Simulation summary

With TM, we obtain for δ-hafnium mononitride a cell volume V (Z = 4) of 91.57 Å³.